Computed values

SrAl2Br8 [P2/c]
functional: r²SCAN+rVV10
average Bader volume per Sr atom: 19.6 Å^3
average Bader volume per Al atom: 5.3 Å^3
average Bader volume per Br atom: 39.9 Å^3

Zr4CoSn [P4/mcc]
functional: r²SCAN
average Bader volume per Zr atom: 19.2 Å^3
average Bader volume per Co atom: 20.8 Å^3
average Bader volume per Sn atom: 27.7 Å^3